At the r2SCAN level, LaY3Sc4O12 [Pm] shows a Kurtz–Perry effective second-harmonic generation coefficient dKP of 0.35 pm/V, a maximum second-order NLO coefficient d for co-polarized fundamental and SH waves of 0.79 pm/V and a Miller coefficient of 0.009 pm/V.
At the r2SCAN level, Ba(OH)2·H2O [Pmc21] shows a Kurtz–Perry effective second-harmonic generation coefficient dKP of 0.61 pm/V, a maximum second-order NLO coefficient d for co-polarized fundamental and SH waves of 0.96 pm/V and a Miller coefficient of 0.117 pm/V.
According to r2SCAN, BaSrMgAs2 [Cmc21] has a Kurtz–Perry effective second-harmonic generation coefficient dKP of 9.04 pm/V, a maximum second-order NLO coefficient d for co-polarized fundamental and SH waves of 21.9 pm/V and a Miller coefficient of 0.029 pm/V.
At the r2SCAN level, SrNb6O16 [Amm2] shows a Kurtz–Perry effective second-harmonic generation coefficient dKP of 1.57 pm/V, a maximum second-order NLO coefficient d for co-polarized fundamental and SH waves of 2.41 pm/V and a Miller coefficient of 0.015 pm/V.
At the r2SCAN level, KBePO4 [Pna21] shows a Kurtz–Perry effective second-harmonic generation coefficient dKP of 0.36 pm/V, a maximum second-order NLO coefficient d for co-polarized fundamental and SH waves of 0.56 pm/V and a Miller coefficient of 0.132 pm/V.
At the r2SCAN level, Ag2In2SiS6 [Cc] shows a Kurtz–Perry effective second-harmonic generation coefficient dKP of 6.73 pm/V, a maximum second-order NLO coefficient d for co-polarized fundamental and SH waves of 8.95 pm/V and a Miller coefficient of 0.059 pm/V.